1. Sr2PaScAs4 [P2/m]: r2SCAN+rVV10 nearest neighbours (Pa–As) 2.81 Å, nearest neighbours (Sc–As) 2.81 Å, nearest neighbours (Sr–As) 3.13 Å
2. Mg2Ni9P3 [C2/c]: r²SCAN nearest neighbours (Ni–P) 2.17 Å, nearest neighbours (Mg–Ni) 2.61 Å
3. ScWMn [Imma]: r²SCAN nearest neighbours (W–W) 2.57 Å, nearest neighbours (W–Mn) 2.62 Å, nearest neighbours (Sc–Mn) 3.04 Å
4. FrNi₂Te₃ [#164]: r2SCAN+rVV10 nearest neighbours (Ni–Te) 2.50 Å, nearest neighbours (Fr–Ni) 3.56 Å
5. Mg₁₃Ga₂ [#2]: r²SCAN nearest neighbours (Mg–Ga) 2.71 Å, nearest neighbours (Mg–Mg) 2.96 Å
6. La2Pt3SnSi4 [P-4m2]: r²SCAN nearest neighbours (Pt–Si) 2.40 Å, nearest neighbours (Sn–Si) 2.65 Å, nearest neighbours (La–Si) 3.25 Å
7. RbLiNpO₃ [#63]: r2SCAN+U nearest neighbours (Li–O) 1.90 Å, nearest neighbours (Np–O) 2.26 Å, nearest neighbours (Rb–O) 3.03 Å
8. Sc₂Mn₃Si [#5]: r²SCAN nearest neighbours (Mn–Mn) 2.55 Å, nearest neighbours (Mn–Si) 2.56 Å, nearest neighbours (Sc–Si) 2.92 Å
9. CoPtSn4 [R-3m]: r²SCAN nearest neighbours (Co–Sn) 2.63 Å, nearest neighbours (Pt–Sn) 2.77 Å
10. BaLa₄ [#139]: r²SCAN nearest neighbours (La–La) 3.72 Å, nearest neighbours (Ba–Ba) 3.82 Å
11. Sr₂Zn₆Sn₃ [#189]: r²SCAN nearest neighbours (Zn–Zn) 2.49 Å, nearest neighbours (Zn–Sn) 2.69 Å, nearest neighbours (Sr–Sn) 3.42 Å
12. Mn₃C₂ [#62]: r²SCAN nearest neighbours (Mn–C) 2.01 Å
13. Rb₄N₂Cl₃ [#15]: r2SCAN+rVV10 nearest neighbours (N–N) 1.17 Å, nearest neighbours (Rb–N) 2.89 Å, nearest neighbours (Rb–Cl) 3.16 Å
14. skutterudite UPt₄Ge₁₂: r²SCAN nearest neighbours (Pt–Ge) 2.49 Å, nearest neighbours (U–Ge) 3.31 Å
15. Sc2InIrO8 [Cmmm]: r²SCAN nearest neighbours (Ir–O) 1.89 Å, nearest neighbours (In–O) 2.03 Å, nearest neighbours (Sc–O) 2.03 Å
16. RuPtGa₂ [#123]: r²SCAN nearest neighbours (Pt–Ga) 2.63 Å, nearest neighbours (Ru–Ga) 2.63 Å
17. CsNa2AlSb2 [Ibam]: r2SCAN+rVV10 nearest neighbours (Al–Sb) 2.73 Å, nearest neighbours (Na–Sb) 2.97 Å, nearest neighbours (Cs–Cs) 3.69 Å
18. Ag₃In(AsO₄)₂ [#12]: r²SCAN nearest neighbours (As–O) 1.68 Å, nearest neighbours (In–O) 2.16 Å, nearest neighbours (Ag–O) 2.25 Å
19. La₂PdPtSb₂ [#156]: r2SCAN+rVV10 nearest neighbours (Pd–Sb) 2.66 Å, nearest neighbours (Pt–Sb) 2.66 Å, nearest neighbours (La–Pt) 3.24 Å, nearest neighbours (La–Pd) 3.25 Å
20. MgRhBi [#216]: r²SCAN nearest neighbours (Mg–Rh) 2.75 Å, nearest neighbours (Rh–Bi) 2.75 Å
21. TlH₃As₄O₁₂ [#1]: r²SCAN nearest neighbours (H–O) 0.98 Å, nearest neighbours (As–O) 1.65 Å, nearest neighbours (Tl–O) 2.86 Å
22. WMo3 [P4/mmm]: r²SCAN nearest neighbours (Mo–Mo) 2.73 Å, nearest neighbours (W–Mo) 2.73 Å
23. Sn₂Te₅ [#12]: r2SCAN+rVV10 nearest neighbours (Sn–Te) 2.84 Å, nearest neighbours (Te–Te) 2.88 Å
24. PuNiIr [#74]: r²SCAN nearest neighbours (Ni–Ni) 2.55 Å, nearest neighbours (Ni–Ir) 2.59 Å, nearest neighbours (Pu–Ni) 3.00 Å
25. Pt₂B [#194]: r²SCAN nearest neighbours (Pt–B) 2.18 Å
26. Pd₁₂Cu₆Sn [#148]: r²SCAN nearest neighbours (Pd–Cu) 2.65 Å, nearest neighbours (Pd–Pd) 2.65 Å, nearest neighbours (Pd–Sn) 2.77 Å
27. AgPd2Te4 [Fd-3m]: r2SCAN+rVV10 nearest neighbours (Pd–Te) 2.71 Å, nearest neighbours (Ag–Te) 2.73 Å
28. La₃Ni₂In₃ [#189]: r²SCAN nearest neighbours (La–Ni) 3.02 Å, nearest neighbours (Ni–In) 3.05 Å
29. Ca₂MgRh₂ [#127]: r²SCAN nearest neighbours (Rh–Rh) 2.60 Å, nearest neighbours (Mg–Rh) 2.73 Å, nearest neighbours (Ca–Rh) 2.93 Å
30. YPd₈Ga₄ [#139]: r²SCAN nearest neighbours (Pd–Ga) 2.58 Å, nearest neighbours (Y–Pd) 2.96 Å
31. TlNiInF₆ [#149]: r2SCAN+U nearest neighbours (Ni–F) 2.02 Å, nearest neighbours (In–F) 2.09 Å, nearest neighbours (Tl–F) 2.79 Å
32. C₇H₇N₃O₂ [#7]: r2SCAN+rVV10 nearest neighbours (H–N) 1.01 Å, nearest neighbours (C–H) 1.08 Å, nearest neighbours (O–N) 1.24 Å, nearest neighbours (C–N) 1.30 Å, nearest neighbours (C–C) 1.37 Å